According to r²SCAN + spin-orbit coupling, Co<sub>2</sub>Ir in Pnma has an anisotropy field of 1.3 T, a magnetic hardness parameter √(K/(μ₀M_s²)) of 0.65, a BH_max limit of 456 kJ/m³ and a total spin magnetisation (μ₀M_spin) of 1.51 T.